formula, symmetry, functional, result
InAsSb2Se2Te4, Pm, LDA, cell volume (Z = 1) 275.9 Å³
Ti4ZnBi2 intermetallic, I4/mcm, r2SCAN+rVV10, cell volume 559.4 Å³; number of atoms in the cell 28